{"compound": "HfSnSe2Te2", "space_group": "No. 164", "method": "rev-vdW-DF2", "unit cell volume (Z = 1) [Å³]": 173.4}
{"compound": "TaNiGe", "space_group": "No. 62", "method": "r2SCAN", "unit-cell volume [Å³]": 167.6, "number of formula units Z": 4, "volume per atom [Å³]": 13.97}
{"compound": "PtNO2F6", "space_group": "Cmmm", "method": "r²SCAN+rVV10", "volume of the unit cell (Z = 2) [Å³]": 247.4}
{"compound": "Cu3MnGa2Rh2O9", "space_group": "No. 187", "method": "r²SCAN+U", "unit-cell volume [Å³]": 191.2, "number of atoms in the cell": 17}